Computed values

Crystal & Space group & Method & Result \\
\hline
ZnTi$_{6}$N$_{4}$ & Cmcm, no. 63 & r2SCAN & unit cell volume (Z = 4) 494.6 Å³; volume per atom 11.24 Å³ \\
LiAlSiO4 & I-4 & r2SCAN & cell volume V (14 atoms) 159.6 Å³ \\
Ta$_{3}$Se$_{4}$ & P6$_{3}$/m, no. 176 & r2SCAN & conventional cell volume 304.2 Å³; number of formula units Z 2; volume per atom 21.73 Å³ \\
AlNbO$_{4}$ & P$\bar{4}$m2, no. 115 & PBEsol & unit cell volume (6 atoms) 58.43 Å³ \\
Zr$_{8}$Nb$_{7}$MoC$_{16}$ & P$\bar{1}$, no. 2 & r2SCAN & unit-cell volume (32 atoms) 384.3 Å³ \\
AgLa & Pm$\bar{3}$m, no. 221 & MACE-MPA-0 (machine-learned potential) & volume of the conventional unit cell 56.27 Å³; number of atoms in the cell 2; volume per atom 28.13 Å³ \\
B2 RhAl & - & PBE & unit cell volume 27.17 Å³; number of formula units Z 1; volume per atom 13.58 Å³ \\
KNa$_{2}$SbBr$_{6}$ & P4/m, no. 83 & PBE & unit cell volume 379.1 Å³; number of atoms in the cell 10 \\
CaSe2 & I4/mcm & PBEsol & cell volume V 283.9 Å³; number of formula units Z 4 \\
bcc Mo & - & revTPSS & cell volume (2 atoms) 30.90 Å³ \\
ordered Hf$_{0.5}$Zr$_{0.5}$O$_{2}$ & Cmmm, no. 65 & r2SCAN+rVV10 & volume of the conventional unit cell (12 atoms) 151.6 Å³ \\
SrPd2Si & Cmcm & r2SCAN & unit cell volume 325.0 Å³; number of formula units Z 4 \\
Fr$_{3}$Cs$_{2}$AgSbP & R3m, no. 160 & PBEsol & volume of the conventional unit cell (hexagonal axes) 992.7 Å³; number of atoms in the cell 24 \\
InGa$_{2}$AlO$_{6}$ & Pna2$_{1}$, no. 33 & r2SCAN+rVV10 & volume of the unit cell 424.0 Å³; number of formula units Z 4 \\
CaGa$_{5}$ & F$\bar{4}$3m, no. 216 & PET-MAD-S 1.6 (machine-learned potential) & volume of the unit cell (24 atoms) 472.9 Å³ \\
MnRhPtIn & F-43m & PET-OMat-S (machine-learned potential) & unit cell volume (16 atoms) 257.0 Å³ \\
Mg$_{2}$GeTe$_{4}$ & Pnma, no. 62 & r2SCAN & cell volume (Z = 4) 860.7 Å³ \\
NaAlS$_{2}$ & I$\bar{4}$m2, no. 119 & PBEsol & unit cell volume 159.9 Å³; number of atoms in the cell 8 \\
CdTe & Pm$\bar{3}$m, no. 221 & r2SCAN & volume of the conventional unit cell 53.70 Å³; number of formula units Z 1 \\
ZrSe$_{3}$ & P2$_{1}$/m, no. 11 & vdW-DF-cx & unit-cell volume (8 atoms) 186.4 Å³ \\
TiPd8Al2 & C2/m & r2SCAN & unit cell volume 322.7 Å³; number of formula units Z 2; volume per atom 14.67 Å³ \\
CdZn2S3 & I-4m2 & PBE & cell volume V (12 atoms) 263.2 Å³ \\
NaAuC$_{2}$ & C2/m, no. 12 & vdW-DF2 & unit cell volume (Z = 2) 154.6 Å³ \\
Mg$_{3}$H & P6$_{3}$/m, no. 176 & r2SCAN & cell volume V 147.6 Å³; number of formula units Z 2 \\
ZnAl$_{2}$Se$_{4}$ & R$\bar{3}$m, no. 166 & r2SCAN+D3(BJ) & unit cell volume (hexagonal axes) 487.6 Å³; number of formula units Z 3 \\
Ba$_{2}$CuZnO$_{4}$ & P4/mmm, no. 123 & HSE06 & volume of the conventional unit cell (8 atoms) 141.2 Å³; volume per atom 17.64 Å³ \\
GeY2S4 & I-4m2 & PBE & unit cell volume 332.7 Å³; number of formula units Z 2 \\
Pb$_{2}$Si$_{2}$CGe$_{3}$ & Pm, no. 6 & PBE+D3 & unit cell volume (Z = 1) 188.0 Å³; volume per atom 23.50 Å³ \\
NdMnGe & Pnma, no. 62 & r2SCAN & unit-cell volume (12 atoms) 258.8 Å³ \\
TaRuRhPt & Pmmm, no. 47 & r2SCAN & volume of the conventional unit cell 58.96 Å³; number of formula units Z 1 \\
LaBiAl$_{2}$O$_{6}$ & R32, no. 155 & CHGNet 0.3.0+D3(BJ) (machine-learned potential) & unit-cell volume (hexagonal axes, Z = 3) 326.1 Å³; volume per atom 10.87 Å³ \\
Na$_{3}$GeTaSi$_{3}$O$_{12}$ & Ia$\bar{3}$, no. 206 & HSE06 & unit cell volume (Z = 8) 1698 Å³ \\